compound & symmetry & functional & remark & result \\
\hline
TmVO4 & I41/amd & DFT (r2SCAN) & - & electron–LO-phonon coupling constant α$_e$ 2.73; polaron binding energy E$_{pol}$ (electron) 174 meV; polaron effective mass m*$_p$ (electron) 2.1 m_0; Frohlich coupling strength for holes 5.57; effective longitudinal optical phonon frequency 62 meV \\
NiAlCrO$_4$ & P4$_1$, #76 & r2SCAN+U & - & net magnetic moment μ 0.1 μ_B/atom \\
Rb$_3$Sc$_2$CrS$_6$ & C2/m, #12 & DFT (r2SCAN) & - & Rb 4p electron count per atom (filled states) 6.0; occupied Rb 4p band centre relative to the VBM -10.91 eV; Sc 3d electron count per atom (filled states) 1.6; Cr 3d electron count per atom (filled states) 4.6; occupied Cr 3d band centre relative to the VBM -1.67 eV; S 3p electron count per atom (filled states) 5.0 \\
Sr2NiRh4As3 & P-4m2 & DFT (r2SCAN) & metallic, and in good metals electrons carry most of the heat & B/G 2.72; longitudinal acoustic velocity 4.85 km s⁻¹; transverse sound velocity 2.41 km s⁻¹; average acoustic velocity 2.70 km s⁻¹; Debye temperature (Θ$_D$) 306 K; minimum lattice thermal conductivity κ$_{min}$ 0.78 W m⁻¹ K⁻¹ \\
Li3HfV2S6 & C2/m & r2SCAN shifted to the HSE06 gap & - & refractive index at 589 nm for light polarized along b 2.23; index of refraction at 589 nm almost perpendicular to the ab-plane 2.59; refractive index at 589 nm for light polarized at 8° to a 3.04 \\
Ta2Ga3Al4 & C2/m & DFT (r2SCAN) & - & interband ε$_2$ averaged over 800–2500 nm 23 \\
Hf2Ta4C3As3 & C2/c & DFT (r2SCAN) & - & V$_{zz}$(Hf) -5.19 ×10²¹ V/m²; η$_Q$(Hf) 0.24; magnitude of C$_Q$(Hf) 423 MHz; highest Hf NQR frequency 90.1 MHz \\
Ga2SiS & I-42d & GW (G0W0@r2SCAN) & - & calculated E$_{gap}$ 2.3 eV \\
YAl$_7$N$_8$ & Cm, #8 & DFT (r2SCAN) & - & single-crystal elastic constant C44 89.0 GPa; single-crystal elastic constant C55 93.6 GPa; single-crystal elastic constant C66 93.7 GPa; single-crystal elastic constant C15 -2.2 GPa; single-crystal elastic constant C25 13.2 GPa; single-crystal elastic constant C35 4.6 GPa \\
Cd$_2$AsI & Pmma, #51 & HSE06+D3 & - & net magnetic moment μ 0.0 μ_B/atom \\
PdCu$_6$Au & P4/mmm, #123 & DFT (r2SCAN) & - & imaginary part of the interband dielectric function at 3 eV 8.6; imaginary part of the interband dielectric function at 5 eV 5.4 \\
Pb8Tb18MnI18 & Cm & r2SCAN+rVV10 & - & theoretical density 7.22 g/cm³; E$_{hull}$ (compound itself excluded from the hull) 41 meV per atom; total DOS at the Fermi energy 0.00 per eV per atom \\